First-principles data

Crystal & Space group & System & Theory & Remark & Result \\
\hline
AgCuCdSiS4 & I-4 & - & HSE06 hybrid DFT & - & computed smallest direct gap 2.178 eV; hole mass (harmonic mean over directions) 0.585 m_e \\
ZrCu$_4$Al & F$\bar{4}$3m, cubic & cadmium incorporated on the aluminum sublattice (Cd$_{\mathrm{Al}}$), 12.5% Cd substitution & r2SCAN meta-GGA & - & density of states within about 0.4 eV of the Fermi level 0.493 states/eV per atom \\
Y$_3$Mg$_3$C & Fd$\bar{3}$m, cubic & - & r2SCAN meta-GGA & - & bulk modulus 61 GPa \\
In$_5$As$_2$Sb$_3$ & R3m, rhombohedral & - & r2SCAN meta-GGA & - & energy of formation -0.3 eV/atom \\
Mg$_5$PdAg$_6$ & Immm, orthorhombic & - & r2SCAN meta-GGA & - & states at the Fermi level per eV per atom of its element (Pd 4d) 0.17; states at the Fermi level per eV per atom of its element (Ag 4d) 0.029 \\
Ti6Al2P & P-62m & neutral Ti vacancy (13-fold site), 54-atom cell & HISS & - & density of states within about 0.4 eV of the Fermi level 0.520 states/eV per atom \\
Ca3PdGe3 & Cmcm & - & r2SCAN meta-GGA & - & resistivity times mean free path along worst axis 138 ×10⁻¹⁶ Ω m² \\
YNiCu$_{11}$ & C2/m, monoclinic & - & r2SCAN meta-GGA & - & resistivity times mean free path along worst axis 15.2 ×10⁻¹⁶ Ω m² \\
C-type Y$_2$O$_3$ & - & fluorine-vacancy pair (F$_{\mathrm{O}}$–V$_{\mathrm{O}}$) & HSE06 hybrid DFT & F_O–v_O(-1) has rearranged away from the named sites & binding energy (positive if they attract) (F_O(-1) + v_O(0) → F_O–v_O(-1)) 0.05 eV \\
Sr$_4$SeS$_3$ & C2/m, monoclinic & - & r2SCAN+rVV10 & - & hole mass (along b) 0.72 m_e; hole mass (at 2° from [10−1]) 0.95 m_e; hole mass (at 24° from the normal to the ab plane) 1.2 m_e \\
Fr3PdF5 & P4/mbm & - & r2SCAN meta-GGA & - & energy above hull 0.0 meV/atom; density 6.57 g/cm³; formation energy with spin-orbit coupling -2.434 eV/atom \\
Al$_3$AsSb$_2$ & P3m1, trigonal & - & DFT-LDA & - & volume 26 Å³/atom \\